Calculated properties

Compound, Space group, System, Method, Result
BaCu4TiO17P4, #90, for T = 300 K, r²SCAN, lattice thermal conductivity κL in the a direction 3.0 W/(m·K); lattice thermal conductivity along [010] 3.0 W/(m·K); lattice thermal conductivity κl in the c direction 2.0 W/(m·K)
Sn2BaS3, #11, for T = 300 K, r2SCAN+rVV10, phonon thermal conductivity 0.94 W/(m·K); kL (no isotope scattering) 0.95 W/(m·K); κph with boundary scattering for 100 nm grains 0.73 W/(m·K); phononic thermal diffusivity 0.65 mm²/s; volumetric heat capacity at constant volume 1.46 MJ/(m³ K); heat-capacity-weighted mean anharmonic linewidth relative to frequency (%) 3.6
CaSiP2, #92, for T = 600 K, r²SCAN, lattice thermal conductivity κL in the a direction 1.2 W/(m·K); lattice thermal conductivity along [010] 1.2 W/(m·K); lattice thermal conductivity κl in the c direction 1.1 W/(m·K)
Ag2BeGeO4, I-4, at 300 K, r²SCAN, lattice thermal conductivity κL in the a direction 1.9 W/(m·K); lattice thermal conductivity along [010] 1.9 W/(m·K); lattice thermal conductivity κl in the c direction 1.3 W/(m·K)
Fe14O15, #2, for T = 600 K, r2SCAN+U, phonon thermal conductivity 3.1 W/(m·K); kL (no isotope scattering) 3.1 W/(m·K); κph with boundary scattering for 100 nm grains 2.6 W/(m·K); phononic thermal diffusivity 0.81 mm²/s; volumetric heat capacity at constant volume 3.81 MJ/(m³ K); heat-capacity-weighted mean anharmonic linewidth relative to frequency (%) 7.4
Sr3P4, #43, for T = 300 K, r2SCAN+rVV10, lattice thermal conductivity κL in the a direction 2.8 W/(m·K); lattice thermal conductivity along [010] 2.3 W/(m·K); lattice thermal conductivity κl in the c direction 3.0 W/(m·K)
In2BiS4, #126, for T = 300 K, r2SCAN+rVV10, phonon thermal conductivity 2.2 W/(m·K); kL (no isotope scattering) 2.2 W/(m·K); κph with boundary scattering for 100 nm grains 1.6 W/(m·K); phononic thermal diffusivity 1.5 mm²/s; volumetric heat capacity at constant volume 1.42 MJ/(m³ K); heat-capacity-weighted mean anharmonic linewidth relative to frequency (%) 3.2
CoLaSeO6, #149, for T = 600 K, r2SCAN+U, phonon thermal conductivity 4.9 W/(m·K); kL (no isotope scattering) 4.9 W/(m·K); κph with boundary scattering for 100 nm grains 4.1 W/(m·K); phononic thermal diffusivity 1.6 mm²/s; volumetric heat capacity at constant volume 3.12 MJ/(m³ K); heat-capacity-weighted mean anharmonic linewidth relative to frequency (%) 1.9
murdochite-type MnNi6O8, #225, for T = 300 K, r2SCAN+U, phonon thermal conductivity 17 W/(m·K); kL (no isotope scattering) 17 W/(m·K); κph with boundary scattering for 100 nm grains 7.7 W/(m·K); phononic thermal diffusivity 5.0 mm²/s; volumetric heat capacity at constant volume 3.35 MJ/(m³ K); heat-capacity-weighted mean anharmonic linewidth relative to frequency (%) 1.6
Er2SiO4S, Cmce, at 600 K, r²SCAN, lattice thermal conductivity κL in the a direction 2.0 W/(m·K); lattice thermal conductivity along [010] 1.7 W/(m·K); lattice thermal conductivity κl in the c direction 2.1 W/(m·K)
ScGdS3, #62, for T = 600 K, r²SCAN, lattice thermal conductivity κL in the a direction 1.3 W/(m·K); lattice thermal conductivity along [010] 1.2 W/(m·K); lattice thermal conductivity κl in the c direction 1.1 W/(m·K)
GdNbO4, C2/c, at 300 K, r²SCAN, lattice thermal conductivity κL in the a direction 4.9 W/(m·K); lattice thermal conductivity along [010] 3.8 W/(m·K); lattice thermal conductivity κl in the c direction 5.0 W/(m·K)